Calculated properties

r²SCAN run on intermetallic YMgAl (space group P6̄2m) finished: lightness (L*) = 83, a* value = -4, CIE 1976 b* coordinate = 5, chroma C* = 6
r²SCAN run on barium copper gallium phosphide BaCu₅GaP₂ (space group P4/mmm) finished: lightness (L*) = 68, a* value = 3, CIE 1976 b* coordinate = 0.00, chroma C* = 3
r²SCAN run on lanthanum nickel germanide La₃Ni₇Ge₄ (space group C2/m) finished: lightness (L*) = 78, a* value = 1, CIE 1976 b* coordinate = 5, chroma C* = 6
r²SCAN run on intermetallic Mg₄Pd₅Cu (space group P4/mmm) finished: lightness (L*) = 83, a* value = 3, CIE 1976 b* coordinate = 7, chroma C* = 7
r²SCAN run on calcium nickel phosphide CaNi₄P₂ (space group R3̄m) finished: lightness (L*) = 76, a* value = 3, CIE 1976 b* coordinate = 6, chroma C* = 7
r²SCAN run on potassium osmium oxide KOs₂O₆ (space group Fd3̄m) finished: lightness (L*) = 60, a* value = 31, CIE 1976 b* coordinate = 12, chroma C* = 33
r²SCAN run on calcium iridium zinc arsenide Ca₂Ir₄ZnAs₃ (space group P4̄m2) finished: lightness (L*) = 78, a* value = 0.00, CIE 1976 b* coordinate = 7, chroma C* = 7
r²SCAN run on strontium palladium gallium silicide SrPdGaSi₂ (space group I4̄m2) finished: lightness (L*) = 75, a* value = -1, CIE 1976 b* coordinate = -2, chroma C* = 2